Simulation summary

Task: estimate the r2SCAN+rVV10 result for In<sub>4</sub>Te<sub>2</sub>S [Pnnm, no. 58].
Answer: volume 29 Å³ per atom